Task: estimate the r2SCAN+D3 result for amorphous Ge28Si9Se63 (remark: a learned potential made the glass).
Answer: energy of formation (E_form) -0.243 eV/atom

Q: What does DFT-r2SCAN give for amorphous Si80Mg20 oxynitride with 37% N (remark: a learned potential made the glass)?
A: The energy of formation (E_form) is -2.136 eV/atom.

Task: estimate the DFT-r2SCAN result for a-(SiO2)0.864(Sc2O3)0.136 (remark: a learned potential made the glass).
Answer: energy of formation (E_form) -3.063 eV/atom

Task: estimate the r2SCAN+D3 result for a-Se70Ge20As10 (remark: a learned potential made the glass).
Answer: energy of formation (E_form) -0.119 eV/atom

Q: What does DFT-r2SCAN give for a-(SiO2)0.649(La2O3)0.182(Ta2O5)0.135(Al2O3)0.034 (remark: a learned potential made the glass)?
A: The energy of formation (E_form) is -3.170 eV/atom.

Task: estimate the r2SCAN+D3 result for amorphous Ge35Sb7Te31.9S26.1 (remark: a learned potential made the glass).
Answer: energy of formation (E_form) -0.074 eV/atom

Task: estimate the DFT-r2SCAN result for a-(SiO2)0.78(Sc2O3)0.165(Y2O3)0.055 (remark: a learned potential made the glass).
Answer: energy of formation (E_form) -3.178 eV/atom